Simulation summary

1. monoclinic HfSn$_2$S$_5$Se (Cm): r2SCAN+rVV10 mean Hf-site bond distance (CN = 6) 2.595 angstrom